Calculated properties

Mg2GeSiO6 [Cc], +1.2% uniaxial strain along [001] / rigid-ion Morse (force field) (remark: doubtful: this method may have relaxed the cell to another structure than the given one) / energy relative to the unstrained structure: 0.757 meV atom⁻¹ / uniaxial stress (tension positive): 1.765 GPa
tetragonal Ca4GeP4 [P4_2/nmc, no. 137] / r²SCAN + spin-orbit coupling (remark: The undoped crystal's own electrons and holes change the coefficient by 10 μV/K or more up to 10¹⁹ per cm³ at 600 K and up to 10²⁰ at 900 K, and the second set's often at heavier doping and lower temperature too. Those values, of which some even have their sign reversed, hang on the gap, and on giving electrons and holes the same relaxation time. r2SCAN usually makes a gap too narrow. HSE06 gives these bands a gap of 0.79 eV) / intrinsic charge-carrier density (n_i, 300 K): 8.3e+15 per cm³ / intrinsic charge-carrier density (n_i, 600 K): 1.3e+18 per cm³ / intrinsic charge-carrier density (n_i, 900 K): 9.8e+18 per cm³
imiterite (Ag2HgS2) [P21/c] / r²SCAN / bandgap pressure coefficient α_P: 37.7 meV/GPa / calculated bandgap volume deformation potential α_V: -2.13 eV / calculated logarithmic volume derivative of the minimum direct bandgap: -2.15 eV / modulus of hydrostatic compression: 56.5 GPa
tetragonal Mg8Pd [I4/mmm, no. 139] / r²SCAN (remark: metallic, and in good metals electrons carry most of the heat) / K/μ: 1.94 / longitudinal sound velocity: 5.36 km s⁻¹ / transverse sound velocity: 2.96 km s⁻¹ / Debye velocity: 3.30 km s⁻¹ / T_D: 359 K / amorphous limit of the lattice thermal conductivity: 0.84 W/mK
cubic Laves phase YCo2 [Fd-3m], (111) surface / r²SCAN / E_vac − E_F: 2.60 eV
orthorhombic Co3Zn10 [Fmm2, no. 42] / r²SCAN / V/N: 13.2 Å^3/atom
vacancy-ordered double perovskite Rb2PdBr6 / r²SCAN+rVV10 / bandgap pressure coefficient α_P: -119 meV/GPa / calculated bandgap volume deformation potential α_V: 2.25 eV / calculated logarithmic volume derivative of the minimum direct bandgap: 2.17 eV / modulus of hydrostatic compression: 18.8 GPa
rhombohedral Sb4Te3 [R-3m, no. 166] / r²SCAN+rVV10 / calculated band gap: 0.00 eV
monoclinic Ba2GeP2 [P2_1/c, no. 14] / r²SCAN+rVV10 and r²SCAN / ν of the strongest IR band: 368 cm-1 / intensity of the strongest IR band: 479 km/mol / total IR intensity: 2074 km/mol / maximum polar LO phonon wavenumber: 392 cm-1
orthorhombic UWC2 [Pnma, no. 62] / r²SCAN / magnetic moment per atom: 0.00 Bohr magnetons per atom
tetragonal MnIr4 [I4/m, no. 87] / r²SCAN / relative change in magnetic moment per unit volumetric strain, (dM/M)/(dV/V): 1.01 / modulus of hydrostatic compression: 296 GPa
monoclinic CsRbLiSb [P2_1/m, no. 11] / GGA-PBEsol (remark: doubtful) / static k value: 12.1
ScMnP [P-62m] / r²SCAN / ħω_p: 1.96 eV / root mean square (RMS) electron velocity on the Fermi surface: 2.65 ×10⁵ m/s / λ × ρ_0: 39.3 ×10⁻¹⁶ Ω m² / lowest Drude plasma frequency: 1.41 eV / maximum Drude plasma frequency: 2.75 eV / ρλ product along the best axis: 21.0 ×10⁻¹⁶ Ω m²
monoclinic V3MnFe [C2/m, no. 12] / r²SCAN / principal EFG component V_zz at the Mn site: 0.18 ×10²¹ V/m² / asymmetry parameter η of the Mn EFG tensor: 0.52 / magnitude of the Mn quadrupole coupling constant: 1.45 MHz / Mn NQR frequency ν_NQR (highest line): 0.415 MHz / principal EFG component V_zz at the Fe site: -0.94 ×10²¹ V/m² / asymmetry parameter η of the Fe EFG tensor: 0.17
cubic Sr3Pd4Ge4 [I-43m, no. 217] / r²SCAN / average Bader volume of Sr: 19.8 Å³ / average Bader volume of Pd: 22.3 Å³ / average Bader volume of Ge: 23.3 Å³
C2H4N4S [P21/c] / r²SCAN+rVV10 / E_hull: 84 meV atom⁻¹ / crystal binding energy relative to isolated atoms: 4.40 eV atom⁻¹ / volumetric mass density: 1.79 g/cm^3
tetragonal FeRh18Zn10B8 [P4/mbm, no. 127] / r²SCAN / calculated band gap: 0.00 eV
orthorhombic Eu2PtCuAl4 [Amm2, no. 38] / r²SCAN / ΔH_f: -0.67 eV atom⁻¹
TiRhCu2 [P4/mmm] / GGA-PBEsol / softest optical mode frequency at q = 0 (negative if unstable): 163.6 cm-1 / e-ph resistivity at 300 K (I ∥ ab): 30.86 μΩ·cm / phonon resistivity ρ_ph parallel to c at T = 300 K: 66.51 μΩ·cm / electron-phonon coupling strength λ: 0.397 / electron MFP at 300 K: 3.096 nm
ScAlN2 [R-3m], -0.8% uniaxial strain along [11-20] / GGA-PBEsol / softest optical mode frequency at q = 0 (negative if unstable): 214.6 cm-1 / average lattice thermal conductivity at 300 K: 28.59 W/mK / phonon thermal conductivity κ_ph in the plane normal to c at 300 K: 28.74 W/mK / lattice thermal conductivity κ_L along c at 300 K: 28.30 W/mK / average κ_L at 300 K (isotopically pure): 28.60 W/mK
Al2Te5 [C2/m] / r²SCAN + spin-orbit coupling (remark: The undoped crystal's own electrons and holes change the coefficient by 10 μV/K or more up to 10¹⁸ per cm³ at 900 K, and the second set's often at heavier doping and lower temperature too. Those values hang on the gap, and on giving electrons and holes the same relaxation time. r2SCAN usually makes a gap too narrow. HSE06 gives these bands a gap of 1.38 eV) / intrinsic Seebeck coefficient at 600 K with DOS scattering: -722 μV K⁻¹ / intrinsic Seebeck coefficient at 900 K with DOS scattering: -490 μV K⁻¹
rhombohedral SnGe3Te4 [R3m, no. 160], neutral Ge_{Sn} center, pure-element reservoirs, 32-atom supercell / SevenNet-l3i5 (machine-learned potential) / defect formation enthalpy ΔH_f: 0.32 eV
orthorhombic Ba4Bi3O11 [Amm2, no. 38] / r²SCAN / principal EFG component V_zz at the Ba site: -11.2 ×10²¹ V/m² / asymmetry parameter η of the Ba EFG tensor: 0.39 / magnitude of the Ba quadrupole coupling constant: 64.0 MHz / Ba NQR frequency ν_NQR (highest line): 32.8 MHz
Cu2ZrSeS2 [C2/m] / r²SCAN / minimum Cu–S interatomic distance: 2.28 Å / minimum Cu–Se interatomic distance: 2.38 Å / minimum Zr–S interatomic distance: 2.44 Å
monoclinic La2Co2S5 [C2/m, no. 12] / r²SCAN+rVV10 / magnetic moment per atom: 0.00 Bohr magnetons per atom
cubic Pd3Sn(110)/cubic GaP(110) interface / r²SCAN+rVV10 / minimum distance across the interface d_min: 2.29 Å / dipole potential step across the interface: -0.38 eV
hexagonal Zn(0001)/cubic AlAs(110) interface / r²SCAN+rVV10 / minimum distance across the interface d_min: 2.50 Å / dipole potential step across the interface: -0.317 eV
ZrRu3Ga2 [P-3m1] / r²SCAN / lightness (L*): 74 / CIELAB a* (+ red, − green): 0.00 / b* (CIELAB color): -3 / C*_ab: 3
tetragonal Ba8Bi5Te [I-4, no. 82] / r²SCAN+rVV10 / principal EFG component V_zz at the Te site: 5.00 ×10²¹ V/m² / asymmetry parameter η of the Te EFG tensor: 0.00
monoclinic Mn2Fe3Co2 [Cm, no. 8], sheared by +5.4% between the [010] and [001] axes / HSE / calculated band gap: 0.00 eV
RbBrO3 [R3m], electrons / r²SCAN + spin-orbit coupling / peak relaxation-time-normalized power factor at 300 K with S at least 100 μV K⁻¹ in absolute value: 4.1 ×10¹⁰ W/(m K² s) / peak relaxation-time-normalized power factor at 600 K with S at least 100 μV K⁻¹ in absolute value: 22 ×10¹⁰ W/(m K² s)
tetragonal Bi2CuO4 [P4/ncc, no. 130], at T = 300 K / r²SCAN / a-axis lattice thermal conductivity: 4.7 W/mK / LTC along the b-axis: 4.7 W/mK / lattice part of the thermal conductivity along c: 5.6 W/mK